Simulation summary

We ran r2SCAN+rVV10 on Au₂SrBaAs₂ [Pnnm] and found that its magnetic moment is 0.00 μB per formula unit. When FeCo₂Ge [Pm-3m] is calculated with DFT-PBEsol (remark: another spin order may be lower), the total magnetic moment is 5.19 μB per formula unit. When MnLaSi [Pnma] is calculated with DFT-HSE06 (remark: the magnetic order is undecided), the M_tot is 0.00 μB per formula unit. We ran DFT-r2SCAN on Fe₃MoHf₂ [R-3m] and found that its net moment m per formula unit is 0.00 Bohr magnetons. We ran r2SCAN+rVV10 on Th2PbBiPo2 [P-4m2] and found that its magnetic moment per formula unit is 0.00 μB. We ran r2SCAN+U on MoTiNiO₆ [P-42₁m] (remark: the magnetic order is undecided) and found that its total spin moment is 2.00 μB per formula unit. When ZnI₂O₆ [P2₁/c] is calculated with r2SCAN+rVV10, the net magnetic moment is 0.00 μB/formula unit. When AlSbTe₃ [P-3m1] is calculated with rev-vdW-DF2, the net moment per formula unit is 0.00 μB. When PtLi₂ [Fm-3m] is calculated with DFT-r2SCAN, the magnetic moment is 0.00 μB/formula unit. We ran DFT-r2SCAN on HfZrRh2 [Cmcm] and found that its magnetic moment is 0.00 μB/formula unit. When KIO₃ [P1] is calculated with DFT-r2SCAN, the total magnetic moment is 0.00 μB/formula unit. When MnCu₂O₄ [Imma] is calculated with DFT-r2SCAN, the total magnetic moment is 4.68 μB per formula unit.